First-principles data

SiB2O5 (I-4)
functional: DFT-PBE
cell volume (Z = 4): 807.4 Å³

TiCr3N4 (Pm-3m)
functional: DFT-r2SCAN
remark: not the ground state
cell volume: 73.26 Å³
number of formula units Z: 1
volume per atom: 9.157 Å³

Na5BrI4 (I4/mmm)
functional: DFT-HSE06
cell volume: 656.6 Å³
number of formula units Z: 2

EuMg5SrSi3 (P4mm)
functional: PBE+U
cell volume (Z = 1): 239.1 Å³
volume per atom: 23.91 Å³

Y3Sc2Ge3 (P63/mcm)
functional: DFT-r2SCAN
cell volume (Z = 2): 367.7 Å³

ErNiAl (P-62m)
functional: DFT-PBEsol
cell volume (9 atoms): 155.1 Å³

Si2CGe (P3m1)
functional: DFT (LDA)
cell volume (4 atoms): 58.51 Å³

Ba2Si (Pnma)
functional: DFT-r2SCAN
cell volume: 463.6 Å³
number of formula units Z: 4

Ni2Cu3 (C2/m)
functional: DFT-PBEsol
cell volume (Z = 2): 109.5 Å³

TaBa2Li3N4 (C2/c)
functional: r²SCANh
cell volume (Z = 4): 614.8 Å³

IrPb2O3 (Immm)
functional: DFT-PBEsol
cell volume: 187.1 Å³
number of formula units Z: 2
volume per atom: 15.59 Å³

ZnS (P3121)
functional: DFT-PBE
cell volume (6 atoms): 99.93 Å³

cubic ZrMnF6
functional: DFT-PBE
cell volume: 573.8 Å³
number of atoms in the cell: 32

In2AlGaSSe3 (Cm)
functional: r²SCAN+D3(BJ)-ATM+SOC
cell volume (16 atoms): 421.1 Å³

InB4NP4 (R3m)
functional: SCAN+rVV10
remark: doubtful: the cell isn't fully relaxed
cell volume (hexagonal axes, Z = 3): 384.9 Å³

Zn5Co6V (Cmmm)
functional: DFT-r2SCAN
cell volume (Z = 2): 281.8 Å³

NbHf2Se2Te4 (P3m1)
functional: rVV10
cell volume: 253.7 Å³
number of formula units Z: 1
volume per atom: 28.19 Å³

Ni2LaCaAs2 (P-3m1)
functional: DFT-r2SCAN
cell volume (Z = 1): 119.3 Å³

Ta4Hf4Si9P3S4 (P4mm)
functional: DFT-r2SCAN
cell volume (Z = 1): 381.4 Å³

CuMn2Li5P4 (I-4)
functional: DFT-r2SCAN
cell volume: 372.2 Å³
number of formula units Z: 2

ordered PbZr0.5Ti0.5O3 (P4mm)
functional: DFT-PBEsol
cell volume: 133.8 Å³
number of atoms in the cell: 10

In4PN2Sb (Pm)
functional: SevenNet-0 (machine-learned potential)
remark: doubtful: it relaxed to a cell whose proportions differ from the given one's by over 8%
cell volume: 178.0 Å³
number of formula units Z: 1

Ni2CuFe3Pd (P1)
functional: DFT-PBEsol
cell volume: 81.06 Å³
number of atoms in the cell: 7

NbZnLaCaO6 (P1)
functional: DFT-HSE06
cell volume (10 atoms): 124.6 Å³

PdPt7In4 (P-1)
functional: HSEsol
cell volume: 194.0 Å³
number of atoms in the cell: 12

ScInCu2O4 (P-3m1)
functional: DFT-PBEsol
cell volume (8 atoms): 105.1 Å³
volume per atom: 13.13 Å³

ordered VMo0.5W0.5 (Pmmm)
functional: mBEEF
cell volume: 57.14 Å³
number of atoms in the cell: 4

Bi4P2S3 (P-3m1)
functional: DFT (LDA)
cell volume (9 atoms): 217.5 Å³

LiBGeO4 (I-4)
functional: DFT-PBE
cell volume (14 atoms): 144.8 Å³
volume per atom: 10.34 Å³

Sc7Sn2N6 (P63/mmc)
functional: r²SCAN+rVV10
cell volume (Z = 2): 411.6 Å³

SnGaSb (P-3m1)
functional: OFR2
cell volume: 183.6 Å³
number of atoms in the cell: 6

Ru5Ti2 (R-3m)
functional: PET-OMAD-S (machine-learned potential)
cell volume (hexagonal axes): 293.7 Å³
number of atoms in the cell: 21
volume per atom: 13.98 Å³